We ran DFT (r2SCAN) on AlSiP (space group #62) (gap: HSE06, wavelength: 589, thickness: 500) and found that its calculated Kane energy of the transition across the least direct gap is 0.00 eV.

We ran r2SCAN+rVV10 on Rb2PtI6 (space group Fm-3m) and found that its calculated Kane energy of the transition across the least direct gap is 0.00 eV and its calculated height of the onset of absorption above the band gap is 0.72 eV.